Calculated properties

compound  symmetry  system  functional  remark  result
Ca₂Ge₃O₈  #12  conduction-band electrons  HSE06 with spin–orbit coupling  -  thermoelectric power at 300 K and a carrier density of 1e+18 cm⁻³ -373 uV/K; thermoelectric power at 300 K and a carrier density of 1e+19 cm⁻³ -185 uV/K; thermoelectric power at 300 K and a carrier density of 1e+20 cm⁻³ -55 uV/K
ZrScCuS₄  #74  -  r²SCAN  -  Cu-projected mean phonon frequency 120 cm⁻¹; Sc-projected mean phonon frequency 213 cm⁻¹; Zr-projected mean phonon frequency 153 cm⁻¹; S-projected mean phonon frequency 252 cm⁻¹
TiSi(001) [Pnma] on top of Bi₂Se₃(0001) [R3̄m]  -  -  r²SCAN+rVV10 with HSE06 band edges  this method failed a lab check: a barrier's change between two metals on one substrate  Schottky barrier height for holes 0.66 eV
NiTa₂S₄  #164  -  r²SCAN+rVV10  -  elastic tensor component C11 237 GPa; elastic tensor component C12 74.1 GPa; elastic tensor component C13 23.0 GPa; elastic tensor component C33 79.1 GPa; elastic tensor component C44 22.1 GPa; elastic tensor component C14 -3.5 GPa
CuNa₂RbO₂  #58  -  MACE-MPA-0 (machine-learned potential)  without LO-TO splitting  ω_max(Γ) 633 cm⁻¹
Y₂Li₃CsS₅  #63  -  r²SCAN  -  V/N 23 Å³ per atom
Pb7ZnTi8O24  Pm-3m  -  HSE06  -  calculated band gap with SOC 2.34 eV; density ρ 7.95 g/cm^3; ΔE vs. competing phases 113 meV per atom
ZnTe(110) [F4̄3m] on top of P₂O₅(100) [Pnma]  -  -  r²SCAN+rVV10 with HSE06 band edges  -  valence-band offset (ZnTe minus P₂O₅) 5.60 eV; conduction-band offset (ZnTe minus P₂O₅) 0.02 eV
BaSrPtZn  R3m  -  r²SCAN+rVV10  -  interband ε2 at 0.5 eV 79; interband ε2 at 0.75 eV 51; interband ε2 at 1 eV 24; interband ε2 at 1.25 eV 15; interband ε2 at 1.5 eV 14; interband ε2 at 2 eV 8.4
YSc2Ir3  P4/mmm  -  r²SCAN  -  maximum ρλ over the transport axes 24.3 ×10⁻¹⁶ Ω m²
InHgAsSe  #160  Li substitutional on Hg (Li_Hg), in the growth that favours it most  r²SCAN+rVV10 with HSE06 band edges  -  formation energy in the 0 charge state with the Fermi level at the valence band maximum 1.14 eV; formation energy in the -1 charge state with the Fermi level at the valence band maximum 1.16 eV
Zn₃Cd₃SSe₅  #156  In substitutional on Cd (In_Cd) (site 3 of 3), 1 in 9  r²SCAN  -  energy of substitution 1.1 eV
Ru₂NbSc  #123  -  r²SCAN  -  g(EF) 0.25 per eV per atom
NiCoIr₁₀  #139  -  LDA  -  total magnetic moment per atom 0.1 μB per atom
Cu₂Sc₅Sb  #140  -  r²SCAN  -  g(EF) 1.03 per eV per atom
RuNiAs  #216  -  r²SCAN  -  number of electrons in occupied 4p states per As atom 3.5; occupied As 4p band centre relative to EF -5.34 eV
chalcopyrite zinc tin antimonide  -  +3.6% biaxial strain in the (001) plane, other dimensions held  PET-OMAD-S (machine-learned potential)  -  lowest optical-branch frequency at the BZ center (negative for an imaginary mode) 47.45 cm⁻¹
C₅H₄INO  #14  -  r²SCAN+rVV10  -  principal EFG component Vzz at the O site -15.9 ×10²¹ V/m²; ηQ(O) 0.01; size of the O NMR quadrupolar coupling CQ 9.85 MHz; highest O NQR frequency 2.96 MHz; principal EFG component Vzz at the N site -3.88 ×10²¹ V/m²; ηQ(N) 0.60
Al₆PtRu₅  #12  -  SG4  -  calculated electronic band gap 0.0 eV
amorphous P13Te78Se9  -  -  r²SCAN with HSE06's shift  a learned potential made the glass  n (λ = 1550 nm) 4.761
In₅CdTm₂(041) surface  #55  -  r²SCAN  -  vacuum work function 4.0 eV
CrSeO₃F  #2  -  r²SCAN+U  -  mh at 20° to the (001) plane normal 3.4 m_0; hole mass along an axis tilted 19° from [111̄] 7.4 m_0; hole effective mass mh* at 11° from [100] 14 m_0
Ca2Pd2Zn3  C2/m  -  r²SCAN  -  interband ε2 at 3 eV 6.9; interband ε2 at 5 eV 3.9
YNa₃I₆  #5  -  r²SCAN+rVV10  -  calculated direct gap Eg,dir with spin-orbit coupling included 3.52 eV
CaMgS2  R-3m  electrons  HSE06 with spin–orbit coupling  -  thermoelectric power at 900 K and a carrier density of 1e+18 cm⁻³ -644 uV/K; thermoelectric power at 900 K and a carrier density of 1e+19 cm⁻³ -446 uV/K; thermoelectric power at 900 K and a carrier density of 1e+20 cm⁻³ -253 uV/K; thermoelectric power at 900 K and a carrier density of 1e+21 cm⁻³ -94 uV/K
C₆H₁₂CaO₁₄P₂  #2  -  r²SCAN and r²SCAN+rVV10  -  static k value 5
Sn₂Mg₆Ge  #71  -  r²SCAN shifted to the HSE06 gap  -  refractive index n (λ → ∞) 3.85; electronic contribution to the dielectric constant 14.9; 589 nm refractive index 5.58; birefringence Δn at long wavelengths 0.023; double refraction for 589 nm light 0.196; threshold energy for direct absorption of 1 per micrometer 1.57 eV
PtRhFeW  #119  -  r²SCAN  -  total magnetic moment per atom 0.6 μB per atom
VMnBiO₅  #2  V 2p3/2 core level  HSE06  -  binding energy EB (E_VBM = 0) 514.59 eV
Ag₂SrBa₂  #127  -  r²SCAN  -  size of the Sr NMR quadrupolar coupling CQ 6.21 MHz; highest Sr NQR frequency 1.04 MHz; principal EFG component Vzz at the Ag site 3.75 ×10²¹ V/m²; ηQ(Ag) 0.71
HfIn₃Y₃Te₈  #166  -  HSE06  -  calculated electronic band gap 0.0 eV
C₇H₁₈N₂O₆  #4  -  r²SCAN+rVV10  -  ∂Eg/∂p -49.5 meV/GPa; calculated hydrostatic deformation potential of the gap (dE_g/dlnV) 0.90 eV; calculated volume deformation potential of the minimum direct band gap 0.68 eV; bulk modulus under hydrostatic loading 18.1 GPa